Calculated properties

Q: What does r²SCAN+rVV10 give for MgZnSi2P4 in I-4?
A: The total magnetic moment is 0.00 μB/formula unit.